Pb<sub>2</sub>Cu<sub>3</sub>InO<sub>7</sub> in Pmmm (gap: HSE06) was studied in r²SCAN, with independent particles, where its thickness giving an optical density (OD) of 3 at a wavelength of 193 nm equals 74 nm, its film RI at 193 nm equals 1.85 and its imaginary part of the film's refractive index at 193 nm equals 1.45.